Calculated properties

In the lab, GaSb (sphalerite, F-43m) shows a zone-centre LO phonon of 233 cm⁻¹ (298 K). With r2SCAN+rVV10 and r2SCAN, we obtain for GaSb (P42/mnm) a frequency of the most intense IR-active phonon of 223 cm^-1, a highest infrared intensity among the vibrational modes of 136 km/mol, a total intensity of the IR-active modes of 188 km/mol and a max. polar LO freq. of 243 cm^-1.
Calculations on Zn4FeHf5 (P4/mmm) with hybrid DFT (HSE06) yield a density of states N(E) averaged over approximately E_F ± 0.2 eV of 0.272 states/eV per atom, a spin polarization around the Fermi energy of 5.29 % and a largest local magnetic moment (spin contribution) of 1.913 μB.
With r2SCAN+rVV10, we obtain for AlBa6Sb2 (P-62m) a local magnetic moment on Al of -0.09 μB.
Calculations on Rh9V2Mg (P4/mmm) with DFT (r2SCAN) yield a cell volume per atom of 13.7 Å3/atom.